compound	symmetry	method	result
PtTaF6	Fm-3m, #225	DFT-PBEsol	cell volume (32 atoms) 632.9 Å³
K2AgTlI4	P2/m, #10	DFT-PBEsol	unit cell volume 306.5 Å³; number of atoms in the cell 8; volume per atom 38.31 Å³